First-principles data

We ran r²SCAN+rVV10 on RbTb$_{2}$AsTe$_{2}$ [P$\bar{3}$m1] and found that its volume of the unit cell (6 atoms) is 192.5 Å³.